DFT-r2SCAN run on Li14MnCuO9 (space group P3), +3% biaxial strain in the (0001) plane (remark: doubtful: the cells may be in different spin or electronic states, so their differences needn't come from the stated change) finished: min. Li–1NN distance = 1.902 Å